With hybrid DFT (HSE06), we obtain for Ag2Cr2TiSe6 [P-31m] a theoretical minimum vertical gap between the valence and conduction bands of 1.16 eV.

With DFT (r2SCAN), we obtain for Ti5PtZn2 [I4/mmm] a real part of the dielectric function at 633 nm of -3.3 and an absorptive part ε2 of the complex permittivity for 633 nm light of 17.

With DFT (r2SCAN), we obtain for Ti6AuIn [Pm-3] a cell volume per atom of 17.2 Å3/atom.

With r2SCAN+U, we obtain for AlWO3 [R3c] a modulus of elasticity in shear of 82 GPa and a Young's modulus E of 217 GPa.

Calculations on Ba2TeSe3 [Immm] with r2SCAN+rVV10 (remark: has imaginary modes) yield a most negative phonon frequency of -44 cm-1 and a maximum phonon frequency of 198 cm-1.

With r2SCAN+rVV10 shifted to the HSE06 gap, we obtain for C13H10N4 [Cc] an absorption threshold for vertical transitions at α = 10 μm⁻¹ of 2.13 eV.

With DFT (r2SCAN), we obtain for Ti4InGe7 [I-4m2] a product of resistivity and electron mean free path along the least favourable axis of 87.2 ×10⁻¹⁶ Ω m².

Calculations on In4PN2Sb [Pm] with PET-OMAD-S (machine-learned potential) yield a formation energy per atom of 0.07 eV atom⁻¹.

With r2SCAN with spin–orbit coupling, we obtain for electrons as charge carriers in niobium dioxide [P21/c] (remark: The undoped crystal's own electrons and holes change the coefficient by 10 μV/K or more up to 10¹⁸ per cm³ at 300 K, up to 10²⁰ at 600 K and up to 10²⁰ at 900 K, and the second set's often at heavier doping and lower temperature too. Those values hang on the gap, and on giving electrons and holes the same relaxation time. r2SCAN usually makes a gap too narrow. HSE06 gives these bands a gap of 0.99 eV) a highest power factor normalised by the relaxation time at room temperature of 19 ×10¹⁰ W/(m K² s), a highest power factor normalised by the relaxation time at 600 K of 29 ×10¹⁰ W/(m K² s) and a highest power factor normalised by the relaxation time at 900 K of 31 ×10¹⁰ W/(m K² s).

Calculations on Mg7NiSi4O16 [P-1] with r2SCAN+U yield a convex hull distance ΔE_hull of 0.0 meV/atom and a calculated density of 3.44 g/cc.

With DFT (r2SCAN), we obtain for MgTiNi2Sn2 [R3m] a formation energy per atom of -0.36 eV atom⁻¹.

With r2SCAN with spin–orbit coupling, we obtain for BaIrP [P213] (remark: The undoped crystal's own electrons and holes change the coefficient by 10 μV/K or more up to 10²¹ per cm³ at 300 K, up to 10²¹ at 600 K and up to 10²¹ at 900 K, and the second set's often at heavier doping and lower temperature too. Those values, of which some even have their sign reversed, hang on the overlap, and on giving electrons and holes the same relaxation time. r2SCAN can close a real gap. HSE06 gives these bands no gap) an intrinsic electrical conductivity divided by the relaxation time at room temperature of 98 ×10¹⁸ per Ω m s, an intrinsic electrical conductivity divided by the relaxation time at 600 K of 99 ×10¹⁸ per Ω m s and an intrinsic electrical conductivity divided by the relaxation time at 900 K of 100 ×10¹⁸ per Ω m s.

With DFT (r2SCAN), we obtain for MgNi4Sn5 [C2/m] an ε″ (interband, 0.5 eV) of 80, an ε″ (interband, 0.75 eV) of 56, an ε″ (interband, 1 eV) of 43, an ε″ (interband, 1.25 eV) of 36, an ε″ (interband, 1.5 eV) of 31 and an ε″ (interband, 2 eV) of 20.

With DFT (r2SCAN), we obtain for a Rh-on-Ti substitution (Rh_Ti) in B2 TiRu (1/16 substitution) a lattice parameter a of 3.064 angstrom, an average nearest-neighbor distance at the 8-coordinate dopant site of 2.708 angstrom and a change in cell volume per atom of -0.307 %.

With DFT (r2SCAN), we obtain for TbNi2Sb2 [P4/nmm] a formation energy per atom of -0.62 eV atom⁻¹.

Calculations on Ba3Mg2As4 [C2/m] with r2SCANh yield a cell volume per atom of 29.7 Å3/atom.